{"formula": "Pb₃SSe₂", "sg": "No. 15", "xc": "OFR2", "calculated widest gap in the density of states around E_F [eV]": 0.533, "calculated occupied-unoccupied gap [eV]": 0.533}